| Compound | Space group | Case | Theory | Result | measured |
|---|---|---|---|---|---|
| zinc metagermanate (ZnGeO3) | Pnma | - | r²SCAN | equilibrium volume at 300 K 9.38 A^3/atom; ρ(300 K) 6.59 g/cm^3; static bulk modulus B_0 232 GPa; bulk modulus B at 0 K 224 GPa; bulk modulus B at 300 K 220 GPa; heat capacity at constant pressure (T = 300 K) 95.0 J/(mol K) | - |
| Mg5Ni6Sn | Cmmm | - | r²SCAN | E_hull 54 meV per atom; atomisation energy per atom 3.45 eV atom⁻¹; DOS at E_F 0.57 per eV per atom; γ_band 16.2 mJ/(mol K²); volumetric mass density 5.87 g/cm^3; E_form (SOC) -0.139 eV atom⁻¹ | - |
| Fe8Ge | I4/mmm | - | r²SCAN | E_hull 87 meV per atom; atomisation energy per atom 4.54 eV atom⁻¹; DOS at E_F 0.69 per eV per atom; γ_band 14.76 mJ/(mol K²); volumetric mass density 7.92 g/cm^3 | - |
| Zr2Ti2PbSb | I4mm | - | PBEsol+DMFT | Sommerfeld coefficient 15.330 mJ/(mol K²) | - |
| cobalt monoboride (CoB) | Pnma | - | PBEsol+DMFT | Sommerfeld coefficient 0.612 mJ/(mol K²) | Sommerfeld coefficient 0.66 mJ/(mol K²) |
| Ba6Pt2As | C2/m | - | r2SCAN+rVV10 | E_hull 46 meV per atom; atomisation energy per atom 3.97 eV atom⁻¹; DOS at E_F 0.47 per eV per atom; γ_band 9.90 mJ/(mol K²); volumetric mass density 5.09 g/cm^3; E_form (SOC) -0.753 eV atom⁻¹ | - |
| SrZn3Al4 | P4/mmm | - | r²SCAN | E_hull 22 meV per atom; atomisation energy per atom 2.78 eV atom⁻¹; DOS at E_F 0.25 per eV per atom; γ_band 4.80 mJ/(mol K²); volumetric mass density 4.23 g/cm^3 | - |
| TaNbPd | P4/nmm | - | PBEsol+DMFT | Sommerfeld coefficient 5.478 mJ/(mol K²) | - |
| La2InTe | Cmcm | - | first-order quasi-harmonic phonons in HSE06 (with r2SCAN's k-mesh correction) | K_R (300 K, HSE06) 52.0 GPa; mean α_L (HSE06, 300–1000 K) 11.9 10⁻⁶/K; average linear thermal expansion coefficient at 300 K (HSE06) 11.7 10⁻⁶/K; thermodynamic Grüneisen parameter at 300 K calculated with the HSE06 hybrid functional 1.53; constant-pressure heat capacity C_p at 300 K (HSE06) 100.8 J/(mol K); HSE06 thermal pressure coefficient at 300 K 1.88 MPa/K | - |
| V4AlSn | Cmmm | - | r2SCAN+DMFT at 600 K with a fixed double counting | proportion of states on the magnetic ions at the poorer edge of the DMFT band gap, defined as 0 if the gap is absent or set by a broad band 0.00 %; electronic heat capacity coefficient by DMFT 12.18 mJ/(mol K²) | - |
| Na3Pa2TiSe6 | C2/m | - | r²SCAN | E_hull 38 meV per atom; atomisation energy per atom 4.49 eV atom⁻¹; DOS at E_F 0.36 per eV per atom; γ_band 10.1 mJ/(mol K²); volumetric mass density 5.90 g/cm^3; E_form (SOC) -1.501 eV atom⁻¹ | - |
| CuMnIn4S8 | R3m | - | r²SCAN | E_hull 24 meV per atom; atomisation energy per atom 3.63 eV atom⁻¹; DOS at E_F 0.22 per eV per atom; γ_band 7.4 mJ/(mol K²); volumetric mass density 4.64 g/cm^3 | - |
| YTiRu2 | P4/mmm | - | PBEsol+DMFT | Sommerfeld coefficient 4.384 mJ/(mol K²) | - |
| HgInSbSe | R3m | - | r²SCAN | lowest optical-branch frequency at the BZ center (negative for an imaginary mode) 21.70 cm-1; C_p at 300 K 97.88 J/(mol K); third-law entropy at 298.15 K 190.48 J/(mol K) | - |
| Ba2IrGe2 | C2/m | - | r²SCAN | E_hull 78 meV per atom; atomisation energy per atom 4.41 eV atom⁻¹; DOS at E_F 0.41 per eV per atom; γ_band 4.80 mJ/(mol K²); volumetric mass density 7.04 g/cm^3; E_form (SOC) -0.608 eV atom⁻¹ | - |
| RuNi6Zn | P4/mmm | - | PBEsol+DMFT | Sommerfeld coefficient 36.840 mJ/(mol K²) | - |
| orthorhombic MnCoGe | - | - | r²SCAN | lattice vibrational entropy at 50 K 6.0 J/(mol K); lattice vibrational entropy at 100 K 24.6 J/(mol K); lattice vibrational entropy at 200 K 60.9 J/(mol K); lattice vibrational entropy at 298 K 87.3 J/(mol K); lattice vibrational entropy at 600 K 137.1 J/(mol K); lattice vibrational entropy at 1000 K 174.9 J/(mol K) | - |
| ZrTiVMn3 | R3m | double counting: fixed, bands: pbesol, kelvin: 600 | PBEsol+DMFT at 600 K with a fixed double counting | proportion of states on the magnetic ions at the poorer edge of the DMFT band gap, defined as 0 if the gap is absent or set by a broad band 0.00 %; electronic heat capacity coefficient by DMFT 49.8 mJ/(mol K²) | - |
| Hf2Cr3Si4 | P21/c | - | r²SCAN | E_hull 0.0 meV per atom; atomisation energy per atom 5.18 eV atom⁻¹; DOS at E_F 0.31 per eV per atom; γ_band 6.57 mJ/(mol K²); volumetric mass density 8.15 g/cm^3; E_form (SOC) -0.525 eV atom⁻¹ | - |
| RuPt4 | I4/m | - | PBEsol+DMFT | Sommerfeld coefficient 20.490 mJ/(mol K²) | - |
| Sc2ZrCoCu2Al3(0 1 0) | Amm2 | 5.7 Å film | PBEsol+DMFT | Sommerfeld coefficient 18.837 mJ/(mol K²) | - |
| Y2CoRuGa | Imm2 | - | r²SCAN | E_hull 50 meV per atom; atomisation energy per atom 4.83 eV atom⁻¹; DOS at E_F 0.64 per eV per atom; γ_band 7.55 mJ/(mol K²); volumetric mass density 6.95 g/cm^3 | - |
| NiAs-type titanium monoantimonide (TiSb) | - | - | r2SCAN, harmonic | upper-to-lower edge frequency ratio of the lowest phonon band gap (r2SCAN, 1 if no gap) 1.25; zero-point energy (r2SCAN) 30.6 meV per atom; harmonic vibrational entropy at 298 K from r2SCAN 67.8 J/(mol K) | - |
| C8H10K2N2Zn | C2/c | - | r2SCAN+rVV10 | molar heat capacity at constant volume at 50 K 92 J/(mol K); molar heat capacity at constant volume at 100 K 186 J/(mol K); molar heat capacity at constant volume at 200 K 288 J/(mol K); molar heat capacity at constant volume at 298 K 338 J/(mol K); molar heat capacity at constant volume at 600 K 412 J/(mol K); molar heat capacity at constant volume at 1000 K 465 J/(mol K) | - |
| Cr3Co5 | Cmmm | - | r²SCAN | E_hull 173 meV per atom; atomisation energy per atom 4.09 eV atom⁻¹; DOS at E_F 0.59 per eV per atom; γ_band 11.04 mJ/(mol K²); volumetric mass density 8.05 g/cm^3 | - |
| PbHo5Te4 | I4/m | - | r2SCAN+rVV10, harmonic, at constant volume | harmonic phonon specific heat C_ph at 298 K using the r2SCAN functional 244 J/(mol K) | - |
| AgInTeSe | Cc | - | r2SCAN+rVV10 | molar heat capacity at constant volume at 50 K 49.6 J/(mol K); molar heat capacity at constant volume at 100 K 78.0 J/(mol K); molar heat capacity at constant volume at 200 K 93.2 J/(mol K); molar heat capacity at constant volume at 298 K 96.8 J/(mol K); molar heat capacity at constant volume at 600 K 98.8 J/(mol K); molar heat capacity at constant volume at 1000 K 99.6 J/(mol K) | - |
| VTaCoSi2 | I-4m2 | - | PBEsol+DMFT | Sommerfeld coefficient 37.150 mJ/(mol K²) | - |
| AgZn8Ga6 | R-3 | - | r²SCAN | E_hull 134 meV per atom; atomisation energy per atom 1.99 eV atom⁻¹; DOS at E_F 0.30 per eV per atom; γ_band 10.5 mJ/(mol K²); volumetric mass density 6.89 g/cm^3 | - |
| Ag2Fe2ZrO5 | P-1 | - | PET-OMat, harmonic, at constant volume, on a structure that the potential relaxed and DFT didn't | harmonic phonon heat capacity at 298 K calculated with a machine-learned potential 206 J/(mol K) | - |
| C6H4Cl2N2NiS | Pmma | - | r2SCAN+rVV10 | molar heat capacity at constant volume at 50 K 40 J/(mol K); molar heat capacity at constant volume at 100 K 91 J/(mol K); molar heat capacity at constant volume at 200 K 150 J/(mol K); molar heat capacity at constant volume at 298 K 194 J/(mol K); molar heat capacity at constant volume at 600 K 285 J/(mol K); molar heat capacity at constant volume at 1000 K 336 J/(mol K) | - |
| Pd2Ge2TeSe | P21 | - | PBEsol+DMFT | Sommerfeld coefficient 3.306 mJ/(mol K²) | - |